Calculated properties

Q: What does rigid-ion Morse (force field) give for SnGe<sub>2</sub>SiO<sub>8</sub> (Pm)?
A: The unit cell volume is 116.7 Å³ and the number of formula units Z is 1.